Compound, Symmetry, Functional, Hole mass (along b) [m_e], Hole mass (normal to the bc plane) [m_e], Hole mass (along c) [m_e]
C2H6KO6P, No. 14, r2SCAN+rVV10, 15, 19, 26